HSE06 hybrid DFT predicts that tetragonal Li$_{2}$BaSe$_{2}$ [I4/mmm] has a unit cell volume of 228.5 Å³, a number of atoms in the cell of 10 and a volume per atom of 22.85 Å³.
MACE-MPA-0 (machine-learned potential) predicts that cubic MgZrNi$_{4}$ [F$\bar{4}$3m] has a unit cell volume (24 atoms) of 324.2 Å³.
DFT-LDA gives InAsO4 [C2221] a volume of the conventional unit cell (Z = 4) of 326.2 Å³.
r2SCAN meta-GGA gives rock-salt AlP [Fm-3m] a unit cell volume of 128.6 Å³ and a number of formula units Z of 4.